First-principles data

Fe$_{5}$(PO$_{4}$)$_{2}$(P$_{2}$O$_{7}$)$_{2}$ (P2$_{1}$) by DFT-HSE06 -> theoretical minimum direct band gap 1.04 eV
ZnInPS (R3m) by GW (G₀W₀@r2SCAN) -> theoretical minimum direct band gap 1.85 eV, quasiparticle weight at the valence band maximum 0.77, Z(CBM) 0.80, theoretical band-gap energy (incl. SOC) 1.82 eV, theoretical lowest direct bandgap including spin-orbit interaction 1.82 eV